At the PET-MAD-S 1.6 (machine-learned potential) level, zinc-blende ZnTe (-1.5% biaxial strain parallel to (001), zero out-of-plane strain) shows an energy relative to the unstrained cell of 4.295 meV/atom and a mean in-plane stress, positive in tension of -1.671 GPa. According to vdW-DF-cx, orthorhombic GeSiO<sub>4</sub> in Cmmm, No. 65 ([001], [100] shear strain component = +1.5%) has an energy relative to the unstrained cell of 1.270 meV/atom and a shear stress of 3.086 GPa. At the PET-MAD-S 1.6 (machine-learned potential) level, monoclinic Si<sub>4</sub>GeSn<sub>3</sub> in P2, No. 3 (uniaxially strained by -1.2% along [001]) shows an energy relative to the unstrained cell of 0.759 meV/atom and a uniaxial stress, positive in tension of -0.784 GPa. At the GGA-PBEsol level, monoclinic InGa<sub>3</sub>P<sub>3</sub>Sb in Pm, No. 6 ([010], [100] shear strain component = +6.75%) shows an energy relative to the unstrained cell of 12.34 meV/atom and a shear stress of 2.523 GPa.